| Crystal | Space group | Theory | Remark | ΔHf [eV per atom] |
|---|---|---|---|---|
| Sr2Cd3O5 | Immm | DFT-LDA | doubtful: it includes the strain energy of another functional's geometry | -1.9 |